Computed values

r2SCAN+U predicts that ULiK2Br6 (Fm-3m) has a conduction-band effective mass of 0.43 mₑ.

PBEsol gives GaRhFeZr (F-43m) (+1.5% biaxial strain parallel to (001)) an average DOS within approximately ±0.2 eV of the Fermi level of 0.181 states/eV per atom, an average Fermi velocity of 2.744 10⁵ m/s, a strain energy per atom of 6.488 meV atom⁻¹ and an average in-plane normal stress (+ tensile, − compressive) of 4.786 GPa.

r2SCAN+U+rVV10 shifted to the HSE06 gap predicts that Tl3VCl6 (P21/c) has a refractive index extrapolated to infinite wavelength of 2.00, a high-frequency relative permittivity of 4.01, a real part of the complex refractive index at 589 nm of 2.07, a Δn (long-wavelength limit) of 0.009, a birefringence Δn at 589 nm of 0.010 and a direct absorption edge (α = 1 μm⁻¹) of 2.71 eV.

r2SCAN predicts that LaRhPt (Imma) has a worst-axis resistivity scaling figure of merit ρ0 × λ of 14.9 ×10⁻¹⁶ Ω m².